DFT results

Ge2Nb2Ta (P4/mbm)
functional: r²SCAN
bulk modulus: 193 GPa

GaInAs2 (Pmc21), (110) surface, 7.2 Å film
functional: GW (G₀W₀@r2SCAN)
calculated smallest direct gap: 2.059 eV
lab value: Ga0.5In0.5As (alloy, F-43m): band gap 0.72 eV (polycrystal, 300 K, direct, n = 5e16 to 2.5e18 cm-3, photoconductivity)

Ba2Co3O5 (Immm)
functional: GGA-PBEsol
volume: 13.1 Å³/atom

TiZn4 (R-3m)
functional: r²SCAN
formation energy: -0.07 eV/atom

tetragonal CuInSe2(101) with a cubic RbI(110) overlayer
functional: r2SCAN+rVV10 with HSE06 band edges
valence offset (film less substrate): -1.82 eV
conduction offset (film less substrate): 2.05 eV

Se6Ti2Zr (P-31m)
functional: LDA
density of states within about 0.2 eV of the Fermi level: 0.277 states/eV per atom

NV2 (I4_1/amd)
functional: PBEsol+SOC
volume: 10.4 Å³/atom

Y4MgRh5 (P4/mmm)
functional: r²SCAN
wavelength (dip in reflectance): 460 nm
reflectance (dip in reflectance): 33 %

Cr3SiV2 (P3m1)
functional: r²SCAN
magnetic moment: 0.43 μB/atom

AlBaCaPt (R3m)
functional: r2SCAN+rVV10
formation energy: -0.65 eV/atom

Hf4N4Nb (I4/m)
functional: r²SCAN
nearest neighbours (Hf–N): 2.21 Å
nearest neighbours (Nb–N): 2.26 Å

I-42d ZnSnAs2(100) on F-43m CuI(100), fit 2
functional: r2SCAN+rVV10
remark: not checked against measurements
valence offset (film less substrate): -0.54 eV
conduction offset (film less substrate): -1.80 eV

CsTiSeS2 (P-1)
functional: r2SCAN+SOC
valence spin splitting: 0.00 meV
valence spin splitting coefficient α: 0.00 eV Å
conduction spin splitting: 0.00 meV
conduction spin splitting coefficient α: 0.00 eV Å

CaIr5Si3 (P6_3/m)
functional: PET-MAD, harmonic, on a structure that the potential relaxed and DFT didn't
lowest optical phonon at Γ (negative if imaginary) by a learned potential: 49 cm⁻¹
highest phonon at Γ without the LO shift by a learned potential: 437 cm⁻¹
lowest phonon among the waves that double the cell (negative if imaginary) by a learned potential: 28 cm⁻¹
most imaginary phonon (negative, or 0 if there is none) by a learned potential: 0 cm⁻¹
top of the phonon spectrum by a learned potential: 437 cm⁻¹
mean phonon frequency by a learned potential: 207 cm⁻¹

CuAlAsO (P4/nmm)
functional: r²SCAN
colour CIELAB (L*): 78
colour CIELAB (a*): -3
colour CIELAB (b*): -4
colour CIELAB (C*): 5

C4MoNb2Ta (P-1), P-1 order
functional: r²SCAN
volume: 11.0 Å³/atom